Simulation summary

According to hybrid DFT (HSE06), Ir2NiCuAl4 (Amm2, No. 38) has a volume of the conventional unit cell (Z = 2) of 207.4 Å³ and a volume per atom of 12.96 Å³.

At the DFT (r2SCAN) level, MoZrV2Si4 (Pmm2, No. 25) shows a cell volume (Z = 1) of 118.0 Å³ and a volume per atom of 14.76 Å³.